Calculated properties

Task: estimate the r2SCAN result for Ti2NiGa (P4/mmm).
Answer: L* 77, a* value -1, b* -1 and chroma C* 1